Calculated properties

According to PBE0, V_Ga-S_O in monoclinic gallium oxide (remark: S_O–v_Ga(+5) may not be converged; S_O–v_Ga can rearrange into a lower defect; S_O(+4) may not be converged; the host may rearrange around S_O(+4); v_Ga(+1) can rearrange into a lower defect; the host may rearrange around v_Ga(+1); v_Ga can rearrange into a lower defect) has an association energy (S_O^{4+} + V_Ga^{+} → (S_O–V_Ga)^{5+}, energy released on pairing) of 7.35 eV.

According to r²SCAN, UIr2Si2 in P4/nmm has an occupation n_6d per U atom of 2.8, an EF-referenced center of mass of the occupied U 6d partial DOS of -3.41 eV, an occupation n_5f per U atom of 2.9, an EF-referenced center of mass of the occupied U 5f partial DOS of -0.71 eV, an occupation n_5d per Ir atom of 8.0 and an EF-referenced center of mass of the occupied Ir 5d partial DOS of -3.63 eV.